r2SCAN predicts that Ba2Al7Sn [P-4m2] has a unit-cell volume of 245.9 Å³ and a number of atoms in the cell of 10.
GFN1-xTB (tight binding) gives C7 Si6 Zr1 [I-4m2] a unit-cell volume of 336.0 Å³ and a number of formula units Z of 2.
r2SCAN predicts that C1 N1 Nb4 P2 [P-3m1] has a unit-cell volume (8 atoms) of 108.5 Å³.
HISS gives Cu2 In1 [Fd-3m] a unit-cell volume (Z = 8) of 358.7 Å³.
r2SCAN predicts that ScZrZn6 [P-6m2] has a unit-cell volume of 128.2 Å³ and a number of formula units Z of 1.
SevenNet-l3i5 (machine-learned potential) predicts that Ta1 W2 [Cmmm] has a unit-cell volume (12 atoms) of 199.5 Å³.
HSE06 predicts that HfZr3CN3 [Pm-3m] has a unit-cell volume of 96.29 Å³ and a number of formula units Z of 1.
r2SCAN predicts that Ag3AsS4 [I-42m] has a unit-cell volume of 363.8 Å³, a number of formula units Z of 2 and a volume per atom of 22.74 Å³.
PBEsol gives RbAgTe [P63/mmc] a unit-cell volume of 200.2 Å³, a number of atoms in the cell of 6 and a volume per atom of 33.37 Å³.
PBEsol gives Ni3 Pd1 Si8 [Pm-3m] a unit-cell volume of 165.5 Å³ and a number of atoms in the cell of 12.
r2SCAN predicts that Cd4 Hg1 Mg1 S5 Se1 [Cm] has a unit-cell volume of 615.7 Å³ and a number of atoms in the cell of 24.
r2SCAN gives B2 Ni1 Ti3 [Amm2] a unit-cell volume of 138.2 Å³ and a number of formula units Z of 2.
r2SCAN predicts that rutile VO2 [P42/mnm] has a unit-cell volume (6 atoms) of 58.58 Å³.
PBEsol predicts that Ge8 Pb1 Si3 [P3m1] has a unit-cell volume of 279.4 Å³ and a number of formula units Z of 1.
r2SCAN+U gives Ba1 O6 Sr1 W1 Y1 [P2] a unit-cell volume of 580.0 Å³ and a number of atoms in the cell of 40.
PBE0 predicts that Ba1 Ca1 Li2 P2 [P-3m1] has a unit-cell volume of 131.4 Å³, a number of atoms in the cell of 6 and a volume per atom of 21.90 Å³.